interface between crystalline NbTiN2 and a-HfO2, with 7 O/nm² at the interface / r2SCAN with HSE06 band edges (remark: a learned potential made the glass; doubtful) / hole barrier height 2.766 eV
perovskite Ti3AlN(100)/rhombohedral TlBiS2(0001) Schottky contact, fit 2 / r2SCAN+rVV10 with HSE06 band edges (remark: this method failed a lab check: a barrier's change between two metals on one substrate) / hole barrier height 0.997 eV
interface between largely disordered Y3Mo and a-Al2O3 / r2SCAN with HSE06 band edges (remark: a learned potential made the glass; doubtful) / hole barrier height 5.095 eV
interface between crystalline HfN and a-HfSiO4, with 4.5 O/nm² at the interface / r2SCAN with HSE06 band edges (remark: a learned potential made the glass; doubtful) / hole barrier height 4.605 eV
interface between crystalline Au3V and a-ZrO2 / r2SCAN with HSE06 band edges (remark: a learned potential made the glass; doubtful) / hole barrier height 3.40 eV
interface between FeTi and a-ZrO2 / r2SCAN with HSE06 band edges (remark: a learned potential made the glass; doubtful) / hole barrier height 4.14 eV
interface between largely disordered Ca3Ir and a-ZrO2, with 7 O/nm² at the interface / r2SCAN with HSE06 band edges (remark: a learned potential made the glass; doubtful) / hole barrier height 4.452 eV
a-Al0.9Lu0.1O1.5/GaN insulator-semiconductor interface / r2SCAN with hybrid band edges (remark: a learned potential made the glass) / valence band offset (hole barrier) 1.30 eV
interface between crystalline Ti3TaN4 and a-HfSiO4 / r2SCAN with HSE06 band edges (remark: a learned potential made the glass; doubtful) / hole barrier height 4.91 eV
crystalline NbTiN2 on amorphous HfSiO4 with 7 O/nm² between them / r2SCAN with HSE06 band edges (remark: a learned potential made the glass; doubtful) / hole barrier height 3.262 eV
interface between crystalline Nb3TiN4 and a-ZrO2, with 4.5 O/nm² at the interface / r2SCAN with HSE06 band edges (remark: a learned potential made the glass; doubtful) / hole barrier height 3.185 eV
a-SiO2/InP(100) insulator-semiconductor interface / r2SCAN with dielectric-dependent hybrid r2SCAN band edges (remark: a learned potential made the glass; not checked against measurements) / valence band offset (hole barrier) 4.29 eV / IPE barrier Φe 5.37 eV
crystalline MgZr on amorphous HfO2 with 2 O/nm² between them / r2SCAN with HSE06 band edges (remark: a learned potential made the glass; doubtful) / hole barrier height 4.454 eV
L21 Co2FeGa(110)/orthorhombic Bi2S3(100) Schottky contact / r2SCAN+rVV10 with HSE06 band edges (remark: this method failed a lab check: a barrier's change between two metals on one substrate) / hole barrier height 1.54 eV
interface between crystalline NbTiC2 and a-HfO2, with 2 O/nm² at the interface / r2SCAN with HSE06 band edges (remark: a learned potential made the glass; doubtful) / hole barrier height 2.508 eV
interface between SrZr and a-ZrO2 / r2SCAN with HSE06 band edges (remark: a learned potential made the glass; doubtful) / hole barrier height 4.34 eV
Sm/CdZnTe2(001) / r2SCAN with HSE06 band edges (remark: this method failed a lab check: a barrier's change between two contacts on one III–V crystal; this method failed a lab check: a barrier's change between two nitrides or other such compounds on Si or Ge; 4f levels left out) / hole barrier height 1.34 eV
Fe3W on amorphous SiO2 / r2SCAN with HSE06 band edges (remark: a learned potential made the glass; doubtful) / hole barrier height 4.971 eV
a-Zn0.9Hf0.1O0.67N0.29/GaN insulator-semiconductor interface / r2SCAN with hybrid band edges (remark: a learned potential made the glass) / valence band offset (hole barrier) -0.043 eV
orthorhombic PtGe2(010)/orthorhombic SnS(100) Schottky contact / r2SCAN+rVV10 with HSE06 band edges (remark: this method failed a lab check: a barrier's change between two metals on one substrate) / hole barrier height 0.78 eV
a-La0.9Sr0.1O1.45/GaN insulator-semiconductor interface / r2SCAN with hybrid band edges (remark: a learned potential made the glass) / valence band offset (hole barrier) -0.02 eV
Lu3Si5/ZnO(10-10) / r2SCAN with HSE06 band edges (remark: this method failed its lab check) / hole barrier height 2.46 eV
interface between crystalline Ag3Au and a-HfO2 / r2SCAN with HSE06 band edges (remark: a learned potential made the glass; doubtful) / hole barrier height 3.327 eV
Mo3Si on amorphous ZrO2 / r2SCAN with HSE06 band edges (remark: a learned potential made the glass; doubtful) / hole barrier height 3.742 eV
interface between crystalline NbZrC2 and a-Al2O3, with 2 O/nm² at the interface / r2SCAN with HSE06 band edges (remark: a learned potential made the glass; doubtful) / hole barrier height 4.504 eV
1L Bi2Se3 contacted by CoSi2(111) / r2SCAN+rVV10 with HSE06 band edges (remark: this method failed a lab check: a barrier's change between two contacts, against spectra) / hole barrier height 1.306 eV
Nb3In on amorphous ZrO2 / r2SCAN with HSE06 band edges (remark: a learned potential made the glass; doubtful) / hole barrier height 3.918 eV
interface between Sb3Cd and a-ZrO2 / r2SCAN with HSE06 band edges (remark: a learned potential made the glass; doubtful) / hole barrier height 3.562 eV
crystalline Pt3Al on amorphous ZrO2 with 2 O/nm² between them / r2SCAN with HSE06 band edges (remark: a learned potential made the glass; doubtful) / hole barrier height 2.733 eV
interface between crystalline TiN and a-HfO2 / r2SCAN with HSE06 band edges (remark: a learned potential made the glass; doubtful) / hole barrier height 4.382 eV [observed: TiN on HfO2 (monoclinic): Schottky barrier for holes = 3.7 eV (film, insulator valence band maximum below TiN Fermi level, synchrotron valence band photoemission)]
a-Ga0.7Al0.3O1.5/GaN insulator-semiconductor interface / r2SCAN with hybrid band edges (remark: a learned potential made the glass) / valence band offset (hole barrier) 1.213 eV
amorphous Nb0.9Si0.1O2.45 on 4H-SiC / r2SCAN with hybrid band edges (remark: a learned potential made the glass) / valence band offset (hole barrier) 2.51 eV